With DFT-r2SCAN, we obtain for Al3CaGe2La2Pt (Amm2) a resistivity times mean free path along worst axis of 31.2 ×10⁻¹⁶ Ω m².

Calculations on CrN4Sr3 (Pbca) with DFT-r2SCAN yield an elastic constant (C11) of 143 GPa, an elastic constant (C12) of 36.1 GPa, an elastic constant (C13) of 50.0 GPa, an elastic constant (C22) of 102 GPa, an elastic constant (C23) of 47.6 GPa and an elastic constant (C33) of 152 GPa.

With DFT-r2SCAN, we obtain for Ga3PdSn (P2_1/m) a states at the Fermi level per eV per atom of its element (Pd 4d) of 0.18, a states at the Fermi level per eV per atom of its element (Ga 4s) of 0.099, a states at the Fermi level per eV per atom of its element (Ga 4p) of 0.19, a states at the Fermi level per eV per atom of its element (Sn 5s) of 0.099 and a states at the Fermi level per eV per atom of its element (Sn 5p) of 0.32.

Calculations on a-Al10.8Ta9Hf8La7O65.2 with r²SCAN+rVV10 (remark: a learned potential made the glass) yield a density of 6.77 g/cm³.

With DFT-r2SCAN, we obtain for B2Co2LaN (I4/mmm) an electrons per atom (filled shells, La 5d) of 1.8, a band centre from the Fermi level (filled shells, La 5d) of -3.29 eV, an electrons per atom (filled shells, La 4f) of 0.3, a band centre from the Fermi level (filled shells, La 4f) of -2.27 eV, an electrons per atom (filled shells, Co 3d) of 7.9 and a band centre from the Fermi level (filled shells, Co 3d) of -1.56 eV.

Calculations on Br4K3Na (Cmmm) with r²SCAN+rVV10 yield a mean Bader basin volume (K) of 21.4 Å³, a mean Bader basin volume (Na) of 10.5 Å³ and a mean Bader basin volume (Br) of 46.5 Å³.

Calculations on InAl2Sb3 (Cc) with r²SCAN+rVV10 yield a bulk modulus of 54 GPa.

Calculations on K3TlU2Te6 (C2/m) with r²SCAN+rVV10 shifted to the HSE06 gap yield a calculated onset above band gap of 0.15 eV, an onset of direct absorption at 10 per μm of 2.27 eV, a direct absorption at 589 nm of 7.4 per μm and an efficiency of an ideal solar cell 0.5 μm thick by direct absorption of 29.2 %.

Calculations on CuLa2Pt4Si3 (P-4m2) with DFT-r2SCAN yield a field gradient Vzz (La) of -4.21 ×10²¹ V/m², a field gradient's asymmetry (La) of 0.34, a quadrupole coupling size (La) of 21.0 MHz, a highest NQR line (La) of 4.44 MHz, a field gradient Vzz (Cu) of 3.00 ×10²¹ V/m² and a field gradient's asymmetry (Cu) of 0.00.

With DFT-r2SCAN, we obtain for Al2EuPdPt (P4/nmm) a states at the Fermi level per eV per atom of its element (Eu 5d) of 0.70, a states at the Fermi level per eV per atom of its element (Eu 4f) of 0.84, a states at the Fermi level per eV per atom of its element (Pd 4d) of 0.26, a states at the Fermi level per eV per atom of its element (Pt 5d) of 0.24 and a states at the Fermi level per eV per atom of its element (Al 3p) of 0.56.

With DFT-HSE06, we obtain for BaGe2In2 (P-3m1) a calculated band gap with spin-orbit coupling of 0.00 eV.

With HSE06 with spin-orbit coupling, we obtain for cubic BaSi2 an excess of the least direct gap over the band gap by HSE06 with spin-orbit coupling of 0.00 eV and a narrowing of HSE06's band gap by spin-orbit coupling of 0.01 eV.

Calculations on Ag3ScZn4 (P4/mmm) with DFT-r2SCAN yield a states at the Fermi level of 0.35 per eV per atom.

With DFT-r2SCAN, we obtain for Ga2NNb3 (P4_132) an electrons per atom (filled shells, N 2p) of 4.0 and a band centre from the Fermi level (filled shells, N 2p) of -5.80 eV.

Calculations on LaO6RuSr2 (P-1) with SevenNet-l3i5+D3(BJ) (machine-learned potential) (remark: not the ground state) yield a lowest optical phonon at the zone centre (negative if imaginary) of 75.69 cm⁻¹.

With DFT-PBEsol, we obtain for Al5As2PSb2 (Cm) a volume of 24.7 Å³ per atom.